r2SCAN meta-GGA predicts that Ta<sub>4</sub>C<sub>3</sub>N (space group Pm-3m) has a volume of the conventional unit cell (Z = 1) of 87.84 Å³.
PET-OMat-S (machine-learned potential) gives rhombohedral molybdenum diboride a unit cell volume (hexagonal axes, 18 atoms) of 165.5 Å³.
r2SCAN+rVV10 gives Zn2CsSb2 (space group No. 139) a unit-cell volume (10 atoms) of 296.5 Å³.
DFT-LDA gives AgBS<sub>2</sub> (space group I-42d) a unit cell volume of 244.2 Å³ and a number of atoms in the cell of 16.
PET-OMat-S (machine-learned potential) predicts that V<sub>4</sub>Mo<sub>2</sub>MnFe intermetallic (space group Pmm2) has a unit cell volume (Z = 1) of 105.8 Å³.
r2SCAN+rVV10 gives RaPbTeO<sub>6</sub> (space group P312) a volume of the unit cell (9 atoms) of 153.5 Å³ and a volume per atom of 17.06 Å³.
DFT (PBEsol) predicts that HfTiZr2O8 (space group P-42m) has a conventional cell volume of 127.9 Å³ and a number of formula units Z of 1.
PET-MAD-S 1.6 (machine-learned potential) predicts that InAlS3 (space group R3c) has a unit cell volume (hexagonal axes, Z = 6) of 585.6 Å³.
PET-MAD-S 1.6 (machine-learned potential) gives zinc mercury telluride (ZnHg<sub>3</sub>Te<sub>4</sub>) (space group Amm2) a unit cell volume of 538.3 Å³ and a number of formula units Z of 2.
MS0 gives NbN (niobium(III) nitride) (space group Pm-3m) a unit cell volume of 75.95 Å³ and a number of formula units Z of 3.
rev-vdW-DF2 predicts that W<sub>2</sub>Sn<sub>3</sub>S<sub>2</sub>Se<sub>8</sub> (space group P3m1) has a cell volume V of 349.9 Å³ and a number of formula units Z of 1.
r2SCAN meta-GGA predicts that SrGeS2 (space group P4/mmm) has a unit-cell volume of 96.46 Å³ and a number of atoms in the cell of 4.
DFT (PBEsol) gives In3PSb2 (space group P3m1) a unit cell volume (6 atoms) of 188.5 Å³.
HISS predicts that HfTa2Cu (space group P4/mmm) has a volume of the conventional unit cell (Z = 1) of 70.50 Å³.
PET-OMat-S (machine-learned potential) gives RuMn intermetallic (space group R-3m) (remark: not the ground state) a unit cell volume (hexagonal axes, 12 atoms) of 150.3 Å³ and a volume per atom of 12.53 Å³.
r2SCAN meta-GGA gives Li<sub>2</sub>CoNi<sub>6</sub>Ga<sub>3</sub> intermetallic (space group I4/mmm) a volume of the conventional unit cell of 270.7 Å³ and a number of formula units Z of 2.
DFT (PBE) gives orthorhombic nickel monosilicide (space group Pnma) a unit cell volume of 98.10 Å³ and a number of formula units Z of 4.
DFT-LDA gives barium magnesium oxide (BaMgO<sub>2</sub>) (space group P4/nmm) a unit-cell volume of 116.7 Å³, a number of atoms in the cell of 8 and a volume per atom of 14.59 Å³.
DFT (PBEsol) predicts that MgAl<sub>2</sub>Se<sub>2</sub>S<sub>2</sub> (space group C2) has a volume of the conventional unit cell of 322.9 Å³ and a number of formula units Z of 2.
DFT (PBEsol) predicts that lonsdaleite germanium has a cell volume V of 91.82 Å³ and a number of atoms in the cell of 4.
r2SCAN meta-GGA predicts that Cd<sub>3</sub>Zn<sub>2</sub>S<sub>4</sub>Se (space group R3m) has a cell volume V (hexagonal axes) of 707.8 Å³ and a number of formula units Z of 3.
r2SCAN+U gives CuFe<sub>2</sub>O<sub>4</sub> (cupric ferrite) (space group R3m) a unit cell volume (hexagonal axes) of 443.9 Å³ and a number of atoms in the cell of 42.
optB88-vdW predicts that α-quartz germanium(IV) oxide has a cell volume V (Z = 3) of 122.2 Å³.
HSE06 hybrid DFT predicts that Ti<sub>2</sub>Ni<sub>3</sub> intermetallic (space group I4/mmm) has a unit cell volume (10 atoms) of 126.0 Å³.
TM predicts that BaTiS<sub>3</sub> (barium titanium trisulfide) (space group Pm-3m) has a volume of the unit cell of 110.2 Å³ and a number of atoms in the cell of 5.
r2SCAN meta-GGA gives Co<sub>3</sub>Ga<sub>4</sub> intermetallic (space group C2/m) a unit-cell volume of 178.5 Å³ and a number of atoms in the cell of 14.
rVV10 predicts that Ca<sub>2</sub>IrNi intermetallic (space group R3m) has a cell volume (hexagonal axes, 12 atoms) of 323.2 Å³ and a volume per atom of 26.94 Å³.
r2SCAN meta-GGA predicts that palladium aluminum silicide (PdAl<sub>4</sub>Si) (space group R-3m) has a cell volume V (hexagonal axes, 18 atoms) of 314.5 Å³ and a volume per atom of 17.47 Å³.
PET-OMat-S (machine-learned potential) predicts that tin hafnium oxide (SnHfO<sub>3</sub>) (space group P2<sub>1</sub>/m) has a unit cell volume of 147.3 Å³ and a number of formula units Z of 2.
DFT (PBEsol) predicts that nickel platinum silicide (NiPt<sub>3</sub>Si<sub>4</sub>) (space group Pm) has a cell volume V of 113.1 Å³ and a number of formula units Z of 1.
r2SCAN meta-GGA gives NbAuAl intermetallic (space group P-6m2) a conventional cell volume of 50.58 Å³ and a number of formula units Z of 1.
r2SCAN+D3(BJ) gives C<sub>10</sub>H<sub>4</sub>P<sub>2</sub>S<sub>2</sub> (space group P2<sub>1</sub>/c) a unit cell volume (36 atoms) of 527.8 Å³.